Computed values

r2SCAN gives Ba<sub>2</sub>Mg<sub>3</sub>Si<sub>4</sub> [C2/m] a vibrational free energy F<sub>vib</sub> at T = 50 K of 36 meV per atom, a vibrational free energy F<sub>vib</sub> at T = 100 K of 33 meV per atom, a vibrational free energy F<sub>vib</sub> at T = 200 K of 17 meV per atom, a vibrational free energy F<sub>vib</sub> at T = 298 K of -9 meV per atom, a vibrational free energy F<sub>vib</sub> at T = 600 K of -132 meV per atom and a vibrational free energy F<sub>vib</sub> at T = 1000 K of -354 meV per atom.